Simulation summary

Task: estimate the r2SCAN+rVV10 result for La6Ge2PSe3 (space group C2/m, monoclinic).
Answer: imaginary dielectric function ε_2 (interband only) at 0.5 eV 1.5, imaginary dielectric function ε_2 (interband only) at 0.75 eV 3.2, imaginary dielectric function ε_2 (interband only) at 1 eV 7.8, imaginary dielectric function ε_2 (interband only) at 1.25 eV 9.2, imaginary dielectric function ε_2 (interband only) at 1.5 eV 8.9 and imaginary dielectric function ε_2 (interband only) at 2 eV 6.0

Q: What does r²SCAN give for MgPt6Zn5 (space group Immm, orthorhombic)?
A: The imaginary dielectric function ε_2 (interband only) at 3 eV is 10 and the imaginary dielectric function ε_2 (interband only) at 5 eV is 6.4.

Task: estimate the r²SCAN result for Mg4Pd2Pt (space group R-3m).
Answer: imaginary dielectric function ε_2 (interband only) at 3 eV 6.8 and imaginary dielectric function ε_2 (interband only) at 5 eV 3.4

Task: estimate the r²SCAN result for Y2PtZn5 (space group Cmcm, orthorhombic).
Answer: imaginary dielectric function ε_2 (interband only) at 0.5 eV 101, imaginary dielectric function ε_2 (interband only) at 0.75 eV 75, imaginary dielectric function ε_2 (interband only) at 1 eV 63, imaginary dielectric function ε_2 (interband only) at 1.25 eV 45, imaginary dielectric function ε_2 (interband only) at 1.5 eV 30 and imaginary dielectric function ε_2 (interband only) at 2 eV 13

Task: estimate the r2SCAN+rVV10 result for BaRhAuSb2 (space group P4/nmm, tetragonal).
Answer: imaginary dielectric function ε_2 (interband only) at 3 eV 7.9 and imaginary dielectric function ε_2 (interband only) at 5 eV 8.5

Q: What does r²SCAN give for CaZn5 (space group P6/mmm, hexagonal)?
A: The imaginary dielectric function ε_2 (interband only) at 3 eV is 15 and the imaginary dielectric function ε_2 (interband only) at 5 eV is 5.2.

Q: What does r²SCAN give for Ti2Nb2VB6 (space group Cmmm, orthorhombic)?
A: The imaginary dielectric function ε_2 (interband only) at 0.5 eV is 60, the imaginary dielectric function ε_2 (interband only) at 0.75 eV is 47, the imaginary dielectric function ε_2 (interband only) at 1 eV is 38, the imaginary dielectric function ε_2 (interband only) at 1.25 eV is 33, the imaginary dielectric function ε_2 (interband only) at 1.5 eV is 24 and the imaginary dielectric function ε_2 (interband only) at 2 eV is 18.

Q: What does r2SCAN+rVV10 give for Cu2Se (space group C2/m)?
A: The imaginary dielectric function ε_2 (interband only) at 0.5 eV is 3.9, the imaginary dielectric function ε_2 (interband only) at 0.75 eV is 3.8, the imaginary dielectric function ε_2 (interband only) at 1 eV is 4.1, the imaginary dielectric function ε_2 (interband only) at 1.25 eV is 5.6, the imaginary dielectric function ε_2 (interband only) at 1.5 eV is 9.6 and the imaginary dielectric function ε_2 (interband only) at 2 eV is 16.

Q: What does r²SCAN give for HfTiMoRh (space group P4mm, tetragonal)?
A: The imaginary dielectric function ε_2 (interband only) at 0.5 eV is 81, the imaginary dielectric function ε_2 (interband only) at 0.75 eV is 65, the imaginary dielectric function ε_2 (interband only) at 1 eV is 51, the imaginary dielectric function ε_2 (interband only) at 1.25 eV is 36, the imaginary dielectric function ε_2 (interband only) at 1.5 eV is 29 and the imaginary dielectric function ε_2 (interband only) at 2 eV is 24.

Task: estimate the r²SCAN result for Sc2Rh3Au3 (space group Pmmm, orthorhombic).
Answer: imaginary dielectric function ε_2 (interband only) at 3 eV 20 and imaginary dielectric function ε_2 (interband only) at 5 eV 6.7

Task: estimate the r²SCAN result for Sc2Cu5Zn12 (space group R-3m, rhombohedral).
Answer: imaginary dielectric function ε_2 (interband only) at 0.5 eV 164, imaginary dielectric function ε_2 (interband only) at 0.75 eV 85, imaginary dielectric function ε_2 (interband only) at 1 eV 47, imaginary dielectric function ε_2 (interband only) at 1.25 eV 28, imaginary dielectric function ε_2 (interband only) at 1.5 eV 17 and imaginary dielectric function ε_2 (interband only) at 2 eV 12

Task: estimate the r²SCAN result for SrNiGaGe2 (space group I-4m2, tetragonal).
Answer: imaginary dielectric function ε_2 (interband only) at 3 eV 10 and imaginary dielectric function ε_2 (interband only) at 5 eV 8.2